2H-MoSe₂ (P6₃/mmc, No. 194), at T = 600 K by r2SCAN+rVV10 => lattice thermal conductivity (a) 24 W/(m K), lattice thermal conductivity (b) 24 W/(m K), lattice thermal conductivity (c) 1.6 W/(m K)
Li2Si2O5 (Ccc2), at 300 K by r2SCAN => lattice thermal conductivity 8.7 W/(m K), isotopically pure lattice thermal conductivity 8.8 W/(m K), lattice thermal conductivity in 100 nm grains 5.2 W/(m K), lattice thermal diffusivity 3.8 mm²/s, isochoric heat capacity 2.32 MJ/(m³ K), heat capacity weighted anharmonic linewidth percent of frequency 1.5
Bi2CoRuO8 (Cmmm), at 600 K by r2SCAN+U => lattice thermal conductivity (a) 5.8 W/(m K), lattice thermal conductivity (b) 5.0 W/(m K), lattice thermal conductivity (c) 5.8 W/(m K)
tetragonal Ba1 F1 Mg1 P1 (P4/nmm, No. 129), at T = 600 K by r2SCAN => lattice thermal conductivity (a) 3.4 W/(m K), lattice thermal conductivity (b) 3.4 W/(m K), lattice thermal conductivity (c) 1.5 W/(m K)
orthorhombic La1 O16 V4 Y3 (C222, No. 21), at T = 600 K by r2SCAN => lattice thermal conductivity 3.2 W/(m K), isotopically pure lattice thermal conductivity 3.2 W/(m K), lattice thermal conductivity in 100 nm grains 2.7 W/(m K), lattice thermal diffusivity 1.2 mm²/s, isochoric heat capacity 2.74 MJ/(m³ K), heat capacity weighted anharmonic linewidth percent of frequency 4.9
tetragonal Be1 Mg1 S2 (I4̄2d, No. 122), at T = 300 K by r2SCAN => lattice thermal conductivity (a) 26 W/(m K), lattice thermal conductivity (b) 26 W/(m K), lattice thermal conductivity (c) 22 W/(m K)
CsP7 (Pbcm), at 300 K by r2SCAN+rVV10 => lattice thermal conductivity 1.0 W/(m K), isotopically pure lattice thermal conductivity 1.0 W/(m K), lattice thermal conductivity in 100 nm grains 0.95 W/(m K), lattice thermal diffusivity 0.77 mm²/s, isochoric heat capacity 1.36 MJ/(m³ K), heat capacity weighted anharmonic linewidth percent of frequency 2.2
triclinic Al11 N1 O15 (P1, No. 1), at T = 300 K by r2SCAN => lattice thermal conductivity 28 W/(m K), isotopically pure lattice thermal conductivity 29 W/(m K), lattice thermal conductivity in 100 nm grains 13 W/(m K), lattice thermal diffusivity 10 mm²/s, isochoric heat capacity 2.86 MJ/(m³ K), heat capacity weighted anharmonic linewidth percent of frequency 0.72
monoclinic P2 S6 Sb1 Tl1 (P2₁, No. 4), at T = 300 K by r2SCAN+rVV10 => lattice thermal conductivity (a) 0.58 W/(m K), lattice thermal conductivity (b) 0.52 W/(m K), lattice thermal conductivity (c) 0.58 W/(m K)
trigonal ordered Mg₀.₈Cd₀.₂S (P3m1, No. 156), at T = 300 K by r2SCAN => lattice thermal conductivity (a) 18 W/(m K), lattice thermal conductivity (b) 18 W/(m K), lattice thermal conductivity (c) 3.6 W/(m K)
orthorhombic Cu2 S3 Si1 (Cmc2₁, No. 36), at T = 600 K by r2SCAN => lattice thermal conductivity (a) 2.6 W/(m K), lattice thermal conductivity (b) 2.6 W/(m K), lattice thermal conductivity (c) 2.8 W/(m K)
monoclinic La4 N2 Se3 (C2/c, No. 15), at T = 600 K by r2SCAN+rVV10 => lattice thermal conductivity 1.4 W/(m K), isotopically pure lattice thermal conductivity 1.4 W/(m K), lattice thermal conductivity in 100 nm grains 1.2 W/(m K), lattice thermal diffusivity 0.86 mm²/s, isochoric heat capacity 1.60 MJ/(m³ K), heat capacity weighted anharmonic linewidth percent of frequency 3.3
tetragonal Co1 Ga1 O4 Rh1 (P4₁22, No. 91), at T = 300 K by r2SCAN+U => lattice thermal conductivity (a) 34 W/(m K), lattice thermal conductivity (b) 34 W/(m K), lattice thermal conductivity (c) 34 W/(m K)
rhombohedral Bi1 S1 Sb1 Te2 (R3m, No. 160), at T = 300 K by r2SCAN+rVV10 => lattice thermal conductivity 1.5 W/(m K), isotopically pure lattice thermal conductivity 1.5 W/(m K), lattice thermal conductivity in 100 nm grains 1.1 W/(m K), lattice thermal diffusivity 1.1 mm²/s, isochoric heat capacity 1.31 MJ/(m³ K), heat capacity weighted anharmonic linewidth percent of frequency 4.2
tetragonal F1 Ga1 O1 (P4₁2₁2, No. 92), at T = 300 K by r2SCAN => lattice thermal conductivity 9.9 W/(m K), isotopically pure lattice thermal conductivity 10 W/(m K), lattice thermal conductivity in 100 nm grains 6.7 W/(m K), lattice thermal diffusivity 3.5 mm²/s, isochoric heat capacity 2.86 MJ/(m³ K), heat capacity weighted anharmonic linewidth percent of frequency 1.8
Tl2PdCl6 (Fm-3m), at 300 K by r2SCAN+rVV10 => lattice thermal conductivity 0.51 W/(m K), isotopically pure lattice thermal conductivity 0.52 W/(m K), lattice thermal conductivity in 100 nm grains 0.42 W/(m K), lattice thermal diffusivity 0.33 mm²/s, isochoric heat capacity 1.56 MJ/(m³ K), heat capacity weighted anharmonic linewidth percent of frequency 5.6
rhombohedral Hf1 O6 Sr4 (R3̄c, No. 167), at T = 600 K by r2SCAN => lattice thermal conductivity 1.7 W/(m K), isotopically pure lattice thermal conductivity 1.7 W/(m K), lattice thermal conductivity in 100 nm grains 1.5 W/(m K), lattice thermal diffusivity 0.67 mm²/s, isochoric heat capacity 2.54 MJ/(m³ K), heat capacity weighted anharmonic linewidth percent of frequency 6.4
hexagonal Al5 C3 N1 (P6₃/mmc, No. 194), at T = 300 K by r2SCAN => lattice thermal conductivity (a) 17 W/(m K), lattice thermal conductivity (b) 17 W/(m K), lattice thermal conductivity (c) 15 W/(m K)
trigonal Ca1 F6 Sr1 Zn1 (P3̄1c, No. 163), at T = 300 K by r2SCAN => lattice thermal conductivity (a) 2.2 W/(m K), lattice thermal conductivity (b) 2.2 W/(m K), lattice thermal conductivity (c) 2.2 W/(m K)
monoclinic Mn1 O4 P1 (C2/c, No. 15), at T = 300 K by r2SCAN+U => lattice thermal conductivity (a) 10 W/(m K), lattice thermal conductivity (b) 9.7 W/(m K), lattice thermal conductivity (c) 6.5 W/(m K)
MgGe(BO3)2 (R-3), at 300 K by r2SCAN => lattice thermal conductivity (a) 22 W/(m K), lattice thermal conductivity (b) 22 W/(m K), lattice thermal conductivity (c) 13 W/(m K)
hexagonal Ba2 Cu1 P3 Zn2 (P6₃/mmc, No. 194), at T = 300 K by r2SCAN => lattice thermal conductivity 4.0 W/(m K), isotopically pure lattice thermal conductivity 4.0 W/(m K), lattice thermal conductivity in 100 nm grains 2.7 W/(m K), lattice thermal diffusivity 2.3 mm²/s, isochoric heat capacity 1.73 MJ/(m³ K), heat capacity weighted anharmonic linewidth percent of frequency 2.4
orthorhombic Ba1 Ga2 Te4 (Cccm, No. 66), at T = 600 K by r2SCAN+rVV10 => lattice thermal conductivity (a) 1.3 W/(m K), lattice thermal conductivity (b) 0.76 W/(m K), lattice thermal conductivity (c) 0.63 W/(m K)
orthorhombic F1 O1 Y1 (Pnma, No. 62), at T = 600 K by r2SCAN => lattice thermal conductivity (a) 2.6 W/(m K), lattice thermal conductivity (b) 4.9 W/(m K), lattice thermal conductivity (c) 4.9 W/(m K)
Ba3Hf2O7 (I4/mmm), at 300 K by r2SCAN => lattice thermal conductivity 4.3 W/(m K), isotopically pure lattice thermal conductivity 4.3 W/(m K), lattice thermal conductivity in 100 nm grains 3.2 W/(m K), lattice thermal diffusivity 1.9 mm²/s, isochoric heat capacity 2.22 MJ/(m³ K), heat capacity weighted anharmonic linewidth percent of frequency 2.7
Cs2La2PaSe6 (C2/m), at 300 K by r2SCAN+rVV10 => lattice thermal conductivity (a) 1.7 W/(m K), lattice thermal conductivity (b) 1.5 W/(m K), lattice thermal conductivity (c) 0.97 W/(m K)
triclinic B1 Nd1 O3 (P1̄, No. 2), at T = 300 K by r2SCAN => lattice thermal conductivity (a) 2.9 W/(m K), lattice thermal conductivity (b) 2.8 W/(m K), lattice thermal conductivity (c) 3.0 W/(m K)
monoclinic N2 O3 Zr3 (Cm, No. 8), at T = 600 K by r2SCAN => lattice thermal conductivity 6.5 W/(m K), isotopically pure lattice thermal conductivity 6.5 W/(m K), lattice thermal conductivity in 100 nm grains 4.5 W/(m K), lattice thermal diffusivity 2.4 mm²/s, isochoric heat capacity 2.67 MJ/(m³ K), heat capacity weighted anharmonic linewidth percent of frequency 4.0
rhombohedral O12 Sc6 Se1 (R3̄, No. 148), at T = 300 K by r2SCAN => lattice thermal conductivity (a) 5.9 W/(m K), lattice thermal conductivity (b) 5.9 W/(m K), lattice thermal conductivity (c) 7.7 W/(m K)
kurgantaite (SrCaB₅O₉Cl·H₂O), at T = 300 K by r2SCAN => lattice thermal conductivity 1.9 W/(m K), isotopically pure lattice thermal conductivity 2.0 W/(m K), lattice thermal conductivity in 100 nm grains 1.8 W/(m K), lattice thermal diffusivity 0.88 mm²/s, isochoric heat capacity 2.19 MJ/(m³ K)
rhombohedral C1 S1 Y2 (R3̄m, No. 166), at T = 600 K by r2SCAN => lattice thermal conductivity 5.6 W/(m K), isotopically pure lattice thermal conductivity 5.6 W/(m K), lattice thermal conductivity in 100 nm grains 4.4 W/(m K), lattice thermal diffusivity 2.7 mm²/s, isochoric heat capacity 2.10 MJ/(m³ K), heat capacity weighted anharmonic linewidth percent of frequency 3.4
rhombohedral Ba1 Ni2 O8 V2 (R3̄, No. 148), at T = 300 K by r2SCAN+U => lattice thermal conductivity 3.6 W/(m K), isotopically pure lattice thermal conductivity 3.6 W/(m K), lattice thermal conductivity in 100 nm grains 2.8 W/(m K), lattice thermal diffusivity 1.5 mm²/s, isochoric heat capacity 2.46 MJ/(m³ K), heat capacity weighted anharmonic linewidth percent of frequency 2.4